DFT results

Crystal & Symmetry & Functional & Result \\
\hline
W$_{5}$La$_{36}$AsO$_{72}$ & P$\bar{1}$ & r2SCAN meta-GGA & unit cell volume 1824 Å³; number of atoms in the cell 114; volume per atom 16.00 Å³ \\
Cu3Au-type Pt$_{3}$Mn & - & SevenNet-l3i5 (machine-learned potential) & unit cell volume (Z = 1) 60.89 Å³ \\